compound  symmetry  method  result
Sr5Ge2N6  C2/c  r2SCAN  highest phonon frequency 755 cm-1; highest longitudinal phonon frequency at gamma 755 cm-1; mean phonon frequency 288 cm-1; Debye temperature of the mean phonon frequency 553 K; widest phonon gap 18 cm-1; zero point energy 53.6 meV/atom
RhSbSe  P213  r2SCAN  band edge's slope at 300 K (conduction edge at a fixed lattice) -0.13 meV/K; band edge's zero point shift (conduction edge at a fixed lattice) -21 meV; band edge's shift at 300 K (conduction edge at a fixed lattice) -49 meV